Simulation summary

## Sc3AsTe3 in P2_1/m, monoclinic
r2SCAN+rVV10 results
energy above hull: 48 meV/atom
cohesive energy: 4.76 eV/atom
states at Fermi level: 0.11 per eV per atom
unenhanced Sommerfeld coefficient: 1.82 mJ/(mol K²)
density: 5.28 g/cm³
formation energy with spin-orbit coupling: -1.438 eV/atom

## Ca2AgAl7 in P-4m2, tetragonal
r2SCAN results
energy above hull: 28 meV/atom
cohesive energy: 3.47 eV/atom
states at Fermi level: 0.22 per eV per atom
unenhanced Sommerfeld coefficient: 5.2 mJ/(mol K²)
density: 3.02 g/cm³

## La3Mg4 in I4/mmm, tetragonal
r2SCAN results
energy above hull: 82 meV/atom
cohesive energy: 2.72 eV/atom
states at Fermi level: 0.94 per eV per atom
unenhanced Sommerfeld coefficient: 15.54 mJ/(mol K²)
density: 4.15 g/cm³

## Mo6GaGe in Pm-3, cubic
r2SCAN results
mean linear thermal expansion coefficient at 300 K: 6.271 10⁻⁶/K
mean Grüneisen parameter at 300 K: 1.820
heat capacity at constant pressure at 300 K: 188.88 J/(mol K)
entropy at 298.15 K: 226.72 J/(mol K)

## SrPtO3 in Cmcm
PET-OMAD-S (machine-learned potential) results
lowest optical phonon at the zone centre (negative if imaginary): 102.9 cm⁻¹
mean linear thermal expansion coefficient at 300 K: 7.490 10⁻⁶/K
mean Grüneisen parameter at 300 K: 1.301
heat capacity at constant pressure at 300 K: 98.80 J/(mol K)
entropy at 298.15 K: 102.60 J/(mol K)

## GaNbWO6 in P-1, triclinic
PET-MAD, harmonic, at constant volume, on a structure that the potential relaxed and DFT didn't results
harmonic heat capacity at 298 K by a learned potential: 168.3 J/(mol K)

## CoNiZnGa in F-43m, cubic
r2SCAN results
energy above hull: 8 meV/atom
cohesive energy: 3.66 eV/atom
states at Fermi level: 0.27 per eV per atom
unenhanced Sommerfeld coefficient: 2.56 mJ/(mol K²)
density: 8.91 g/cm³

## Cu5AlSi2 in Pbam, orthorhombic
r2SCAN results
energy above hull: 91 meV/atom
cohesive energy: 4.09 eV/atom
states at Fermi level: 0.26 per eV per atom
unenhanced Sommerfeld coefficient: 4.96 mJ/(mol K²)
density: 6.83 g/cm³